Formula & Symmetry & System & Functional & Adsorption energy of C by a learned potential, which relaxed the structure [eV] \\
\hline
(1 1 0)-oriented Heusler CuRh2Sn surface & Fm-3m & - & PET-MAD, on a structure that it relaxed and DFT didn't & 1.69 \\
ScIrSn & P-62m & (11-21) surface & PET-MAD, on a structure that it relaxed and DFT didn't & 2.12 \\